crystal	space group	theory	result
tetragonal Ag4CuAu3As4	#121	r²SCAN	conventional cell volume 445.7 Å³; number of atoms in the cell 24; volume per atom 18.57 Å³
cubic LiBa4Sb3O12	#229	r²SCAN	cell volume 559.2 Å³; number of atoms in the cell 40